TASK gives defect chalcopyrite mercury thiogallate a theoretical Eg^dir − Eg (TASK) of 0.00 eV. TASK predicts that Cd(SCN)2 (P21/c) has a theoretical Eg^dir − Eg (TASK) of 0.08 eV. TASK gives sodium hexafluoroniobate (Fm-3m, no. 225) a theoretical Eg^dir − Eg (TASK) of 0.00 eV. TASK gives IMoS (F-43m, no. 216) a theoretical Eg^dir − Eg (TASK) of 0.14 eV. TASK predicts that radium strontium tin oxide (RaSrSnO4) (P4/nmm, no. 129) has a theoretical Eg^dir − Eg (TASK) of 0.31 eV. TASK gives barium yttrium palladium oxide (BaY2PdO5) (P4/mbm, no. 127) a theoretical Eg^dir − Eg (TASK) of 0.08 eV. TASK gives Ag4Al2Si3O10 (Pmm2) a theoretical Eg^dir − Eg (TASK) of 0.15 eV. TASK predicts that Ag2PdBr4 (P21/c) has a theoretical Eg^dir − Eg (TASK) of 0.03 eV. TASK predicts that BLi4N5 (P2/m, no. 10) has a theoretical Eg^dir − Eg (TASK) of 0.11 eV. TASK gives rubidium bismuth indium bromide (Rb2BiInBr6) (I4/m, no. 87) a theoretical Eg^dir − Eg (TASK) of 0.00 eV.